First-principles data

orthorhombic BaCu2SiTe4 [I222] by HSE06 with spin–orbit coupling → undoped Seebeck coefficient at room temperature -171 μV K⁻¹, undoped Seebeck coefficient at 600 K -92 μV K⁻¹, undoped Seebeck coefficient at 900 K -71 μV K⁻¹
rhombohedral BaBiO3 [R-3] by HSE06 with spin–orbit coupling → undoped Seebeck coefficient at 600 K -194 μV K⁻¹, undoped Seebeck coefficient at 900 K -131 μV K⁻¹
tetragonal MgAs4 [P41212] by r2SCAN with spin–orbit coupling (remark: The undoped crystal's own electrons and holes change the coefficient by 10 μV/K or more up to 10¹⁸ per cm³ at 900 K, and the second set's often at heavier doping and lower temperature too. Those values hang on the gap, and on giving electrons and holes the same relaxation time. r2SCAN usually makes a gap too narrow. HSE06 gives these bands a gap of 1.45 eV) → Seebeck coefficient along a at zero doping and T = 900 K -98 μV K⁻¹
tetragonal ordered BeSn0.5Ge0.5P2 [I-4] by r2SCAN with spin–orbit coupling → Seebeck coefficient along a at zero doping and T = 600 K -67 μV K⁻¹, Seebeck coefficient along a at zero doping and T = 900 K -19 μV K⁻¹, intrinsic Seebeck coefficient along the c axis at 600 K 624 μV K⁻¹, intrinsic Seebeck coefficient along the c axis at 900 K 451 μV K⁻¹
monoclinic Ba7Bi4O [C2/m] by r2SCAN with spin–orbit coupling (remark: The undoped crystal's own electrons and holes change the coefficient by 10 μV/K or more up to 10¹⁸ per cm³ at 600 K and up to 10¹⁹ at 900 K, and the second set's often at heavier doping and lower temperature too. Those values, of which some even have their sign reversed, hang on the gap, and on giving electrons and holes the same relaxation time. r2SCAN usually makes a gap too narrow. HSE06 gives these bands a gap of 1.09 eV) → intrinsic thermopower along the most conductive direction at 600 K -772 μV K⁻¹, intrinsic thermopower along the most conductive direction at 900 K -550 μV K⁻¹, intrinsic Seebeck coefficient along the second most conductive axis at 600 K -128 μV K⁻¹, intrinsic Seebeck coefficient along the second most conductive axis at 900 K -199 μV K⁻¹, zero-doping Seebeck coefficient at 600 K in the third most conductive principal direction -396 μV K⁻¹, zero-doping Seebeck coefficient at 900 K in the third most conductive principal direction -338 μV K⁻¹
SbAsSe3 [P21/m] by r2SCAN with spin–orbit coupling (remark: The undoped crystal's own electrons and holes change the coefficient by 10 μV/K or more up to 10¹⁹ per cm³ at 600 K and up to 10²⁰ at 900 K, and the second set's often at heavier doping and lower temperature too. Those values, of which some even have their sign reversed, hang on the gap, and on giving electrons and holes the same relaxation time. r2SCAN usually makes a gap too narrow. HSE06 gives these bands a gap of 0.54 eV) → intrinsic thermopower along the most conductive direction at room temperature -128 μV K⁻¹, intrinsic thermopower along the most conductive direction at 600 K -60 μV K⁻¹, intrinsic thermopower along the most conductive direction at 900 K -37 μV K⁻¹, intrinsic Seebeck coefficient along the second most conductive axis at 600 K -73 μV K⁻¹, intrinsic Seebeck coefficient along the second most conductive axis at 900 K 2 μV K⁻¹
Ba2Cu2S3 [C2/m] by r2SCAN with spin–orbit coupling (remark: The undoped crystal's own electrons and holes change the coefficient by 10 μV/K or more up to 10¹⁸ per cm³ at 600 K and up to 10¹⁹ at 900 K, and the second set's often at heavier doping and lower temperature too. Those values, of which some even have their sign reversed, hang on the gap, and on giving electrons and holes the same relaxation time. r2SCAN usually makes a gap too narrow. HSE06 gives these bands a gap of 1.49 eV) → undoped Seebeck coefficient at 600 K -348 μV K⁻¹, undoped Seebeck coefficient at 900 K -251 μV K⁻¹
tetragonal BaMg4Ge3 [P4/mmm] by r2SCAN with spin–orbit coupling (remark: The undoped crystal's own electrons and holes change the coefficient by 10 μV/K or more up to 10²⁰ per cm³ at 300 K, up to 10²¹ at 600 K and up to 10²¹ at 900 K, and the second set's often at heavier doping and lower temperature too. Those values hang on the overlap, and on giving electrons and holes the same relaxation time. r2SCAN can close a real gap. HSE06 gives these bands no gap) → Seebeck coefficient along a at zero doping and T = 300 K 36 μV K⁻¹, Seebeck coefficient along a at zero doping and T = 600 K 45 μV K⁻¹, Seebeck coefficient along a at zero doping and T = 900 K 38 μV K⁻¹, intrinsic Seebeck coefficient along the c axis at room temperature 21 μV K⁻¹
brownmillerite Sr2In2O5 by r2SCAN with spin–orbit coupling → undoped Seebeck coefficient at 900 K -326 μV K⁻¹
tetragonal MgAs2 [I4122] by r2SCAN with spin–orbit coupling → Seebeck coefficient along a at zero doping and T = 600 K -608 μV K⁻¹, Seebeck coefficient along a at zero doping and T = 900 K -490 μV K⁻¹, intrinsic Seebeck coefficient along the c axis at 600 K -325 μV K⁻¹, intrinsic Seebeck coefficient along the c axis at 900 K -261 μV K⁻¹
hexagonal ordered Sr0.5Ca0.5P [P-62m] by r2SCAN with spin–orbit coupling (remark: The undoped crystal's own electrons and holes change the coefficient by 10 μV/K or more up to 10¹⁹ per cm³ at 900 K, and the second set's often at heavier doping and lower temperature too. Those values hang on the gap, and on giving electrons and holes the same relaxation time. r2SCAN usually makes a gap too narrow. HSE06 gives these bands a gap of 1.11 eV) → Seebeck coefficient along a at zero doping and T = 600 K 528 μV K⁻¹, Seebeck coefficient along a at zero doping and T = 900 K 399 μV K⁻¹, intrinsic Seebeck coefficient along the c axis at 600 K -427 μV K⁻¹, intrinsic Seebeck coefficient along the c axis at 900 K -331 μV K⁻¹
Ba2Ca2P2S [I4/mmm] by HSE06 with spin–orbit coupling → Seebeck coefficient along a at zero doping and T = 600 K -631 μV K⁻¹, Seebeck coefficient along a at zero doping and T = 900 K -435 μV K⁻¹, intrinsic Seebeck coefficient along the c axis at 600 K 697 μV K⁻¹, intrinsic Seebeck coefficient along the c axis at 900 K 487 μV K⁻¹
Ba4Sn2O [P21/m] by HSE06 with spin–orbit coupling → intrinsic thermopower along the most conductive direction at room temperature -15 μV K⁻¹, intrinsic thermopower along the most conductive direction at 600 K -41 μV K⁻¹, intrinsic thermopower along the most conductive direction at 900 K -43 μV K⁻¹, intrinsic Seebeck coefficient along the second most conductive axis at room temperature -14 μV K⁻¹, intrinsic Seebeck coefficient along the second most conductive axis at 600 K 30 μV K⁻¹, intrinsic Seebeck coefficient along the second most conductive axis at 900 K 50 μV K⁻¹
SrZnSbF [P4/nmm] by r2SCAN with spin–orbit coupling (remark: The undoped crystal's own electrons and holes change the coefficient by 10 μV/K or more up to 10¹⁹ per cm³ at 300 K, up to 10²⁰ at 600 K and up to 10²⁰ at 900 K, and the second set's often at heavier doping and lower temperature too. Those values, of which some even have their sign reversed, hang on the gap, and on giving electrons and holes the same relaxation time. r2SCAN usually makes a gap too narrow. HSE06 gives these bands a gap of 0.35 eV) → Seebeck coefficient along a at zero doping and T = 300 K -45 μV K⁻¹, Seebeck coefficient along a at zero doping and T = 600 K -33 μV K⁻¹, Seebeck coefficient along a at zero doping and T = 900 K -17 μV K⁻¹, intrinsic Seebeck coefficient along the c axis at room temperature -109 μV K⁻¹, intrinsic Seebeck coefficient along the c axis at 600 K -82 μV K⁻¹, intrinsic Seebeck coefficient along the c axis at 900 K -58 μV K⁻¹
chalcopyrite CdSnAs2 by HSE06 with spin–orbit coupling → undoped Seebeck coefficient at room temperature -350 μV K⁻¹, undoped Seebeck coefficient at 600 K -181 μV K⁻¹, undoped Seebeck coefficient at 900 K -125 μV K⁻¹
rhombohedral YAg3Se3 [R-3] by r2SCAN with spin–orbit coupling (remark: The undoped crystal's own electrons and holes change the coefficient by 10 μV/K or more up to 10¹⁸ per cm³ at 900 K, and the second set's often at heavier doping and lower temperature too. Those values hang on the gap, and on giving electrons and holes the same relaxation time. r2SCAN usually makes a gap too narrow. HSE06 gives these bands a gap of 1.49 eV) → Seebeck coefficient along a at zero doping and T = 600 K -593 μV K⁻¹, Seebeck coefficient along a at zero doping and T = 900 K -402 μV K⁻¹, intrinsic Seebeck coefficient along the c axis at 600 K -579 μV K⁻¹, intrinsic Seebeck coefficient along the c axis at 900 K -403 μV K⁻¹
orthorhombic MoCoB [Pnma] by r2SCAN with spin–orbit coupling (remark: The undoped crystal's own electrons and holes change the coefficient by 10 μV/K or more up to 10²¹ per cm³ at 300 K, up to 10²¹ at 600 K and up to 10²¹ at 900 K, and the second set's often at heavier doping and lower temperature too. Those values hang on the overlap, and on giving electrons and holes the same relaxation time. r2SCAN can close a real gap. HSE06 gives these bands no gap) → undoped Seebeck coefficient at room temperature 7 μV K⁻¹, undoped Seebeck coefficient at 600 K 7 μV K⁻¹, undoped Seebeck coefficient at 900 K 4 μV K⁻¹
Hg2GeSe4 [I-4] by r2SCAN with spin–orbit coupling (remark: The undoped crystal's own electrons and holes change the coefficient by 10 μV/K or more up to 10¹⁹ per cm³ at 900 K, and the second set's often at heavier doping and lower temperature too. Those values hang on the gap, and on giving electrons and holes the same relaxation time. r2SCAN usually makes a gap too narrow. HSE06 gives these bands a gap of 1.14 eV) → undoped Seebeck coefficient at 600 K -449 μV K⁻¹, undoped Seebeck coefficient at 900 K -299 μV K⁻¹
monoclinic CsAuCl4 [C2/c] by r2SCAN with spin–orbit coupling → undoped Seebeck coefficient at 900 K -188 μV K⁻¹
TaCl4 [C2/m] by r2SCAN with spin–orbit coupling (remark: The undoped crystal's own electrons and holes change the coefficient by 10 μV/K or more up to 10¹⁹ per cm³ at 900 K, and the second set's often at heavier doping and lower temperature too. Those values, of which some even have their sign reversed, hang on the gap, and on giving electrons and holes the same relaxation time. r2SCAN usually makes a gap too narrow. HSE06 gives these bands a gap of 2.09 eV; The holes are so heavy that they may hop rather than move in bands, which the calculation assumes) → intrinsic thermopower along the most conductive direction at 900 K -827 μV K⁻¹, intrinsic Seebeck coefficient along the second most conductive axis at 900 K -772 μV K⁻¹, zero-doping Seebeck coefficient at 900 K in the third most conductive principal direction -806 μV K⁻¹
tetragonal BaIr2B2 [I4/mmm] by HSE06 with spin–orbit coupling → Seebeck coefficient along a at zero doping and T = 300 K 7 μV K⁻¹, Seebeck coefficient along a at zero doping and T = 600 K 15 μV K⁻¹, Seebeck coefficient along a at zero doping and T = 900 K 19 μV K⁻¹, intrinsic Seebeck coefficient along the c axis at room temperature -12 μV K⁻¹, intrinsic Seebeck coefficient along the c axis at 600 K -23 μV K⁻¹, intrinsic Seebeck coefficient along the c axis at 900 K -33 μV K⁻¹
orthorhombic BaSc2S4 [Pnma] by r2SCAN with spin–orbit coupling → undoped Seebeck coefficient at 900 K -306 μV K⁻¹
monoclinic YTa3N6 [P21/m] by r2SCAN with spin–orbit coupling (remark: The undoped crystal's own electrons and holes change the coefficient by 10 μV/K or more up to 10¹⁹ per cm³ at 900 K, and the second set's often at heavier doping and lower temperature too. Those values hang on the gap, and on giving electrons and holes the same relaxation time. r2SCAN usually makes a gap too narrow. HSE06 gives these bands a gap of 1.29 eV) → intrinsic thermopower along the most conductive direction at 600 K -218 μV K⁻¹, intrinsic thermopower along the most conductive direction at 900 K -198 μV K⁻¹, intrinsic Seebeck coefficient along the second most conductive axis at 600 K -244 μV K⁻¹, intrinsic Seebeck coefficient along the second most conductive axis at 900 K -182 μV K⁻¹, zero-doping Seebeck coefficient at 600 K in the third most conductive principal direction 408 μV K⁻¹, zero-doping Seebeck coefficient at 900 K in the third most conductive principal direction 258 μV K⁻¹
hexagonal DyIr3B2 [P6/mmm] by r2SCAN with spin–orbit coupling (remark: The undoped crystal's own electrons and holes change the coefficient by 10 μV/K or more up to 10²¹ per cm³ at 300 K, up to 10²¹ at 600 K and up to 10²¹ at 900 K, and the second set's often at heavier doping and lower temperature too. Those values, of which some even have their sign reversed, hang on the overlap, and on giving electrons and holes the same relaxation time. r2SCAN can close a real gap. In the DFT code and without spin-orbit coupling, HSE06 gives these bands no gap) → undoped Seebeck coefficient at room temperature -11 μV K⁻¹, undoped Seebeck coefficient at 600 K -21 μV K⁻¹, undoped Seebeck coefficient at 900 K -28 μV K⁻¹